DFT results

[r²SCAN+rVV10 shifted to the HSE06 gap] OsOCl2 (space group Immm): optical permittivity ε_opt = 14.4, long-wavelength refractive-index anisotropy = 3.602, birefringence (λ = 589 nm) = 4.348, optical absorption edge at 1 μm⁻¹ (direct transitions only) = 1.89 eV, calculated onset energy in excess of the band gap E_g = 0.05 eV
[hybrid DFT (HSE06)] Cr2O4Si (space group Fddd, no. 70): optical permittivity ε_opt = 3.76, optical index n = 1.94, double refraction = 0.112, reflectance in the transparent region below the gap = 0.102, electronic polarizability = 8.81 Å³ per formula unit
[hybrid DFT (HSE06)] FeMg14O16V (space group Pmmm, no. 47): optical permittivity ε_opt = 3.23, optical index n = 1.80, double refraction = 0.033, reflectance in the transparent region below the gap = 0.081, electronic polarizability = 30.7 Å³ per formula unit
[hybrid DFT (HSE06)] I2O7Ti (space group Cmc21, no. 36): optical permittivity ε_opt = 4.20, optical index n = 2.05, double refraction = 0.290, reflectance in the transparent region below the gap = 0.118, electronic polarizability = 18.2 Å³ per formula unit
[hybrid DFT (HSE06)] SrO2 (space group I4/mmm): optical permittivity ε_opt = 2.99, optical index n = 1.73, double refraction = 0.093, reflectance in the transparent region below the gap = 0.071, electronic polarizability = 3.97 Å³ per formula unit
[r²SCAN and r²SCAN+rVV10] Ga2GeTe4 (space group I-4, no. 82): optical permittivity ε_opt = 11.5, ionic contribution to the dielectric constant = 4.59, optical index n = 3.39, double refraction = 0.341, reflectance in the transparent region below the gap = 0.297, electronic polarizability = 42.8 Å³ per formula unit
[DFT (r2SCAN)] AsF6K (space group R-3, no. 148): optical permittivity ε_opt = 1.97, ionic contribution to the dielectric constant = 3.21, optical index n = 1.40, double refraction = 0.012, reflectance in the transparent region below the gap = 0.028, electronic polarizability = 6.42 Å³ per formula unit
[r²SCAN and r²SCAN+rVV10] AgNbRb2Se4 (space group Fddd, no. 70): optical permittivity ε_opt = 4.59, ionic contribution to the dielectric constant = 2.48, optical index n = 2.14, double refraction = 0.296, reflectance in the transparent region below the gap = 0.132, electronic polarizability = 32.8 Å³ per formula unit
[r²SCAN+U and HSE06] BiCoO6Sr2 (space group I4/m, no. 87) (remark: has imaginary modes): optical permittivity ε_opt = 5.45, optical index n = 2.33, double refraction = 0.187, reflectance in the transparent region below the gap = 0.160, electronic polarizability = 18.8 Å³ per formula unit, highest LO frequency of the IR-active modes = 710 cm⁻¹
[DFT (r2SCAN)] AlCu4Ga3Se8 (space group P1, no. 1): optical permittivity ε_opt = 8.77, ionic contribution to the dielectric constant = 2.25, optical index n = 2.96, double refraction = 0.009, reflectance in the transparent region below the gap = 0.245, electronic polarizability = 60.0 Å³ per formula unit
[r²SCAN and r²SCAN+rVV10] In2Se3TeZn (space group P1, no. 1): optical permittivity ε_opt = 7.39, ionic contribution to the dielectric constant = 3.28, optical index n = 2.72, double refraction = 0.080, reflectance in the transparent region below the gap = 0.214, electronic polarizability = 32.4 Å³ per formula unit
[hybrid DFT (HSE06)] MoO5Ta (space group C2/c, no. 15): optical permittivity ε_opt = 5.95, optical index n = 2.44, double refraction = 0.454, reflectance in the transparent region below the gap = 0.175, electronic polarizability = 12.6 Å³ per formula unit